compound & space group & method & remark & formation energy per atom [eV atom⁻¹] \\
\hline
intermetallic Zr3Co8Al & P3m1, no. 156 & r2SCAN meta-GGA & - & -0.24 \\
Ba2Pb2As2O & I4/mmm & HSE06 hybrid DFT & doubtful: it includes the strain energy of another functional's geometry & -0.98 \\